Co10SiGe in C2/m was studied in GGA-PBEsol (remark: doubtful: it relaxed to a cell whose proportions differ from the given one's by over 8%; another spin order may be lower), where its net moment equals 11.86 μB per formula unit.

Within r²SCAN, tetragonal Na2C2 in I4_1/acd, No. 142 is found to have a net moment per formula unit of 0.00 μB.

hexagonal RhCo6Pt in P-6m2, No. 187 was studied in r²SCAN, where its magnetic moment equals 12.52 μB/formula unit.

monoclinic KSH in P2_1/m, No. 11 was studied in HSEsol, where its magnetic moment equals 0.00 μB per formula unit.